orthorhombic Ta3B4 (Immm) was studied in DFT-PBEsol, where its unit cell volume equals 142.7 Å³ and its number of atoms in the cell equals 14. Within r²SCAN+D3(BJ)-ATM, Rb2Na3Br5 (C2/m) is found to have a unit cell volume of 638.2 Å³ and a number of atoms in the cell of 20. Within DFT-r2SCAN, orthorhombic MgIn2SnN4 (Pmm2) is found to have a unit cell volume of 112.7 Å³ and a number of atoms in the cell of 8. tetragonal Yb4Sn2O (I4/mmm) was studied in DFT-r2SCAN, where its unit cell volume equals 348.6 Å³ and its number of atoms in the cell equals 14. cubic AgFe4MnSe8 (F-43m) was studied in DFT-PBEsol (remark: not the ground state), where its unit cell volume equals 1014 Å³ and its number of formula units Z equals 4. Within r²SCAN+rVV10, SrRuH8 (Pmmn) is found to have a unit cell volume of 179.0 Å³ and a number of formula units Z of 2. CaNiGa (Pnma) was studied in DFT-r2SCAN, where its unit cell volume (Z = 4) equals 218.4 Å³ and its volume per atom equals 18.20 Å³. Within PET-MAD-S 1.6 (machine-learned potential), rhombohedral RbLaSTe (R3m) is found to have a unit cell volume (hexagonal axes) of 424.6 Å³, a number of formula units Z of 3 and a volume per atom of 35.38 Å³.